Calculated properties

SnCuNi₂ (Fm3̄m) by DFT (r2SCAN) -> colour CIELAB (L*) 72, colour CIELAB (a*) 1, colour CIELAB (b*) 11, colour CIELAB (C*) 11
fluorite-type barium fluoride, interstitial barium by r2SCAN with HSE06 band edges (remark: further charges may be stable) -> transition level above valence band (+2/+1) 7.04 eV, transition level below conduction band (+2/+1) 1.73 eV, transition level above valence band (+1/0) 7.57 eV, transition level below conduction band (+1/0) 1.20 eV
Al₄Zr₃C₆ (R3̄m) by DFT (r2SCAN) -> mean phonon frequency (Zr) 208 cm-1, mean phonon frequency (Al) 363 cm-1, mean phonon frequency (C) 575 cm-1
Ga₂PdZr (Pnma), (2 1 1) surface plane by DFT (r2SCAN) -> surface energy 1.51 J/m2
Ta2Fe5SiB2 (P4/mbm) by DFT (r2SCAN) -> permittivity at 633 nm (ε1) 18, permittivity at 633 nm (ε2) 23
W₂AcKO₈ (C2/m) by DFT (r2SCAN) -> field gradient Vzz (K) -1.55 ×10²¹ V/m², field gradient's asymmetry (K) 0.01, quadrupole coupling size (K) 2.27 MHz, highest NQR line (K) 1.13 MHz, field gradient Vzz (Ac) 9.26 ×10²¹ V/m², field gradient's asymmetry (Ac) 0.22
SnPt₁₂Hf₃ (P4/mmm) by DFT (r2SCAN) -> resistivity times mean free path along worst axis 254 ×10⁻¹⁶ Ω m²
WTa₂Zr (P4/mmm) by DFT (r2SCAN) -> electrons per atom (filled shells, Zr 4d) 3.2, band centre from the Fermi level (filled shells, Zr 4d) -1.48 eV, electrons per atom (filled shells, Ta 5d) 4.0, band centre from the Fermi level (filled shells, Ta 5d) -1.93 eV, electrons per atom (filled shells, W 5d) 5.0, band centre from the Fermi level (filled shells, W 5d) -2.19 eV
NaCl·2H2O (P21/c) by r2SCAN and r2SCAN+rVV10 -> highest polar longitudinal frequency 3690 cm-1
W₃SiGe₅ (C2) by DFT (r2SCAN) -> lowest optical phonon at the zone centre (negative if imaginary) 118.1 cm⁻¹
Zr₃N₄ (zirconium(IV) nitride) (C2/m) by DFT (r2SCAN) -> density 5.75 g/cm³, cohesive energy 6.97 eV/atom; vs measured: Zr3N4 (phase not stated): density 5.9 g/cm³
TiUCsSe₅ (Pmma) by r2SCAN+rVV10 -> band centre from the Fermi level (filled shells, Ti 3d) -2.75 eV, electrons per atom (filled shells, Se 4p) 4.4, band centre from the Fermi level (filled shells, Se 4p) -2.71 eV
Ru (0001) coating on scheelite-type SrMoO₄ (112) by r2SCAN+rVV10 (remark: this method failed a lab check: a work of adhesion's change between two substrates) -> work of separation 1.01 J/m², work of adhesion (at most twice the metal's surface energy) 1.01 J/m², contact angle 134 degrees
Na₂Sn(OH)₆ (sodium stannate trihydrate) (R3̄) by hybrid DFT (HSE06) -> calculated band gap 5.45 eV
AgCu2SbSe4 (I-42m) by DFT (r2SCAN) -> rms displacement along one axis at 0 K (Ag) 0.055 Å, rms displacement along one axis at 0 K (Cu) 0.057 Å, rms displacement along one axis at 0 K (Sb) 0.039 Å, rms displacement along one axis at 0 K (Se) 0.046 Å
ZnPbMg₂S₄ (P3m1), lattice parameters set to Mg₂HgZnS₄ values by DFT (r2SCAN) (remark: doubtful) -> hole mass (harmonic mean over directions) 1.339 m_e